Simulation summary

PtSi (P213) was studied in r2SCAN, where its square root of the Fermi-surface average of v_F² equals 2.79 10⁵ m/s, its ωp (E ∥ a) equals 1.14 eV, its b-axis plasma frequency equals 1.14 eV and its plasma energy along the c direction equals 1.14 eV.